Li8O6Pt [R-3], calculated at 300 K by r²SCAN => median mean free path Λ of thermal energy carriers 27 nm, thermal-conductivity-weighted median phonon group velocity 3.7 km s⁻¹, median relaxation time τ of the heat carriers 6.5 ps
Ca2GeO4 [Fddd], calculated at 300 K by r²SCAN => median mean free path Λ of thermal energy carriers 32 nm, thermal-conductivity-weighted median phonon group velocity 3.3 km s⁻¹, median relaxation time τ of the heat carriers 8.6 ps
CrCuS3Sr [Cmcm], calculated at 300 K by r²SCAN => median mean free path Λ of thermal energy carriers 19 nm, thermal-conductivity-weighted median phonon group velocity 2.7 km s⁻¹, median relaxation time τ of the heat carriers 7.4 ps
AlB2-type MnB2 [P6/mmm], at 600 K by r²SCAN => median mean free path Λ of thermal energy carriers 48 nm, thermal-conductivity-weighted median phonon group velocity 4.9 km s⁻¹, median relaxation time τ of the heat carriers 11 ps
SbScTe3 [Pnma], calculated at 600 K by r2SCAN+rVV10 => median mean free path Λ of thermal energy carriers 6.2 nm, thermal-conductivity-weighted median phonon group velocity 1.3 km s⁻¹, median relaxation time τ of the heat carriers 5.3 ps
α-OTi, calculated at 600 K by r2SCAN+U => median mean free path Λ of thermal energy carriers 28 nm, thermal-conductivity-weighted median phonon group velocity 4.2 km s⁻¹, median relaxation time τ of the heat carriers 5.6 ps
Al2CrO5 [C2/c], calculated at 300 K by r2SCAN+U => median mean free path Λ of thermal energy carriers 46 nm, thermal-conductivity-weighted median phonon group velocity 5.1 km s⁻¹, median relaxation time τ of the heat carriers 7.5 ps
F4MgMn [P2_1/c], calculated at 300 K by r2SCAN+U => median mean free path Λ of thermal energy carriers 14 nm, thermal-conductivity-weighted median phonon group velocity 3.0 km s⁻¹, median relaxation time τ of the heat carriers 4.4 ps
wurtzite BP, calculated at 600 K by r²SCAN => median mean free path Λ of thermal energy carriers 210 nm, thermal-conductivity-weighted median phonon group velocity 6.6 km s⁻¹, median relaxation time τ of the heat carriers 35 ps
defect chalcopyrite Ga2HgS4, calculated at 600 K by r²SCAN => median mean free path Λ of thermal energy carriers 35 nm, thermal-conductivity-weighted median phonon group velocity 1.9 km s⁻¹, median relaxation time τ of the heat carriers 20 ps
CuO4S [C2/c], calculated at 300 K by r²SCAN => median mean free path Λ of thermal energy carriers 32 nm, thermal-conductivity-weighted median phonon group velocity 2.9 km s⁻¹, median relaxation time τ of the heat carriers 9.7 ps
AsAuGe [C2], calculated at 600 K by r²SCAN => median mean free path Λ of thermal energy carriers 84 nm, thermal-conductivity-weighted median phonon group velocity 1.9 km s⁻¹, median relaxation time τ of the heat carriers 37 ps